an amorphous solid of 35.0% As, 65.0% Se by atoms by r2SCAN+rVV10 (remark: a learned potential made the glass) → harmonic vibrational heat capacity per unit mass at 100 K 0.226 J/g·K, harmonic vibrational heat capacity per unit mass at 150 K 0.268 J/g·K, harmonic vibrational heat capacity per unit mass at 200 K 0.289 J/g·K, harmonic vibrational heat capacity per unit mass at 250 K 0.300 J/g·K, harmonic vibrational heat capacity per unit mass at room temperature 0.306 J/g·K, harmonic vibrational heat capacity per unit mass at 400 K 0.312 J/g·K
BaPtBi (P-6m2, No. 187) by r2SCAN+rVV10, from the Fermi surface → average plasma frequency 3.97 eV
Bi6MoO12 (R-3, No. 148) by DFT-r2SCAN → me* (∥ ab) 1.4 mₑ, electron effective mass along c 1.1 mₑ
LaY3Co4 (Imm2, No. 44) by DFT-PBEsol → incompressibility 86 GPa
LaSH (P-6m2, No. 187), at 12 GPa by TASK → computed direct band gap 3.247 eV
TiSi2(010) [Fddd] covered by cubic TiTc(110), fit 2 by r2SCAN+rVV10 → work of separation per unit area 4.15 J m⁻², shortest nearest-neighbour distance across the interface 2.40 Å, Φ(TiTc) − Φ(TiSi2) 0.360 eV
Na2Se2 (P63/mmc), neutral Se vacancy, Se-rich by r2SCAN+rVV10 → formation energy E_f 0.8 eV
BaSrSi (Pnma) by DFT-r2SCAN → one-dimensional rms displacement of Ba atoms at 298 K 0.142 Å, one-dimensional rms displacement of Sr atoms at 298 K 0.123 Å, one-dimensional rms displacement of Si atoms at 298 K 0.123 Å
MgMnV5O12 (P1, No. 1) by r2SCAN+U → energy above the ground-state hull 76 meV per atom, ρ 3.73 g/cc
W3MoS8 (P-6m2, No. 187), free carriers (electrons) by r2SCAN+SOC (remark: The undoped crystal's own electrons and holes change the coefficient by 10 μV/K or more up to 10¹⁸ per cm³ at 900 K, and the second set's often at heavier doping and lower temperature too. Those values hang on the gap, and on giving electrons and holes the same relaxation time. r2SCAN usually makes a gap too narrow) → Seebeck coefficient at 600 K and a carrier concentration of 1e+18 cm⁻³ -629 μV K⁻¹, Seebeck coefficient at 600 K and a carrier concentration of 1e+19 cm⁻³ -432 μV K⁻¹, Seebeck coefficient at 600 K and a carrier concentration of 1e+20 cm⁻³ -248 μV K⁻¹, Seebeck coefficient at 600 K and a carrier concentration of 1e+21 cm⁻³ -107 μV K⁻¹
RbZn3(CO3)4 (R32, No. 155) by DFT-r2SCAN → free-carrier plasma frequency 1.17 eV, rms Fermi velocity ⟨v_F²⟩^(1/2) 1.40 ×10⁵ m/s, ρ0λ product 51.7 ×10⁻¹⁶ Ω m², minimum plasma frequency 0.77 eV, ωp,max 1.33 eV, resistivity scaling figure of merit ρλ for the best axis 41.7 ×10⁻¹⁶ Ω m²
RhSi in contact with Ga2AsP(110) by r2SCAN with HSE06 band edges (remark: this method failed a lab check: a barrier's change between two contacts on one III–V crystal; this method failed a lab check: a barrier's change between two nitrides or other such compounds on Si or Ge) → n-type Schottky barrier height 1.12 eV, p-type Schottky barrier height 0.68 eV
Nb2Ru3Al(110) (P4/mmm, No. 123), 6.6 Å film by DFT-PBEsol → work function Φ 4.6 eV
selenium monosulfide (P1, No. 1), +2% biaxial strain in the (001) plane by GLLB-SC (remark: doubtful) → electron effective mass 1.26 mₑ
RbCdNpTe3 (P21/m, No. 11) by DFT-HSE06 → computed E_gap 1.6 eV
Mg4Ag2Ga5 (P2/m, No. 10) by DFT-r2SCAN → reflectance at 450 nm 78 %, reflectance at 550 nm 82 %, reflectance at 633 nm 82 %, reflectance at 650 nm 82 %